Within r²SCAN+rVV10, Zr2NbSe6 (C2/m) is found to have an energy above hull of 57 meV/atom, a cohesive energy of 5.21 eV/atom, a states at Fermi level of 0.33 per eV per atom, an unenhanced Sommerfeld coefficient of 7.02 mJ/(mol K²) and a density of 5.55 g/cm³.
SrCaZn2F8 (I-4) was studied in r²SCAN, where its isochoric heat capacity (50 K) equals 61 J/(mol K), its isochoric heat capacity (100 K) equals 140 J/(mol K), its isochoric heat capacity (200 K) equals 228 J/(mol K), its isochoric heat capacity (298 K) equals 262 J/(mol K), its isochoric heat capacity (600 K) equals 289 J/(mol K) and its isochoric heat capacity (1000 K) equals 295 J/(mol K).
Within PBEsol+DMFT, HfNbC2 (Pmmn) is found to have an electronic heat capacity coefficient γ of 3.132 mJ/(mol K²).
La2Ni4ZnGe3 (P-4m2) was studied in r²SCAN, where its energy above hull equals 0.0 meV/atom, its cohesive energy equals 4.59 eV/atom, its states at Fermi level equals 0.60 per eV per atom, its unenhanced Sommerfeld coefficient equals 14.0 mJ/(mol K²) and its density equals 7.76 g/cm³.